Simulation summary

Formula & Symmetry & Case & Functional & Remark & Computed E_gap [eV] & experiment \\
\hline
monoclinic Pb3Bi(PO4)3 & Cc & based on the r2SCAN crystal structure & HSE06 with spin-orbit coupling & - & 4.2 & - \\
La12Ir6In & Im-3 & - & DFT-r2SCAN & - & 0.0 & - \\
monoclinic RbTlSiSeS2 & C2/m & - & DFT-HSE06 & - & 2.9 & - \\
orthorhombic ordered Si0.5Ge0.5 & Pmma & under 2 GPa pressure & DFT-HSE06 & - & 0.9 & Si0.5Ge0.5 (alloy, amorphous): optical gap 1.45 eV (film, hydrogenated a-Si,Ge:H, about 50 at.% Ge, glow discharge, Tauc plot) \\
ilmenite FeTiO3 & - & - & DFT-r2SCAN & - & 0.1 & - \\
CdIr2F12 & C2/c & - & DFT-r2SCAN & - & 0.5 & - \\
tetragonal Sr4Bi2S & I4/mmm & - & DFT-HSE06 & - & 0.9 & - \\
orthorhombic As2Se5 & Fdd2 & - & DFT-HSE06 & - & 2.4 & - \\
monoclinic Na3Pr2TmSe6 & C2/m & - & DFT-HSE06 & 4f levels left out & 2.6 & - \\
Cs3AgCo2Cl8 & P-3m1 & - & DFT-HSE06 & - & 4.1 & - \\
Ti9N & C2/m & - & DFT-r2SCAN & - & 0.0 & - \\
trigonal RbGaBiH & P3m1 & - & DFT-r2SCAN & doubtful: the gap is so narrow that the bands may be crossed or inverted & 0.1 & - \\
Hg2GeF6 & R3m & - & HSE06 with spin-orbit coupling & - & 2.7 & - \\
tetragonal Sc2Pb & P4/nmm & cell parameters taken from Sc2Sb & DFT-HSE06 & - & 0.0 & - \\
rhombohedral YMg3Co8 & R3m & - & DFT-r2SCAN & - & 0.0 & - \\
trigonal SrMgAu2In2 & P-3m1 & - & HSEsol+SOC & - & 0.0 & - \\